| Formula | Symmetry | System | Functional | Remark | Effective mass of electrons [mₑ] |
|---|---|---|---|---|---|
| TlNO$_2$ (thallium nitrite) | #152 | (0001) biaxial strain, ε = +1.2% | DFT-PBEsol | - | 1.05 |
| Cu$_2$AuF$_6$ | #15 | - | DFT (r2SCAN) | - | 4.20 |
| C$_2$H$_6$Cl$_5$SeTa | #36 | - | HSE06+D3 | doubtful | 5.22 |
| C$_4$H$_{10}$BClN$_2$O | #2 | - | r2SCAN+rVV10 | - | 1.90 |
| MgMn$_2$O$_4$ (magnesium manganite) | #9 | - | r2SCAN+U | - | 2.40 |
| SrLa$_2$SnO$_6$ | #146 | - | r2SCAN+D3(BJ) | - | 0.56 |
| CdPb2SeSTe | Cm | - | DFT-PBEsol | doubtful: the gap is so narrow that the bands may be inverted | 0.21 |
| C$_5$H$_{13}$Cl$_3$N$_2$Zn | #4 | at 8 gigapascals | rVV10 | - | 1.46 |
| Mg$_2$PbSnS$_4$ | #25 | - | SCAN+rVV10 | - | 0.28 |
| Rb2SiS4 | C2/m | - | r2SCAN+rVV10 | - | 1.70 |
| cubic cesium hexabromostannate | - | - | r2SCAN+rVV10 | - | 0.38 |
| NaMg$_2$AlSe$_4$ | #121 | - | DFT (r2SCAN) | - | 0.23 |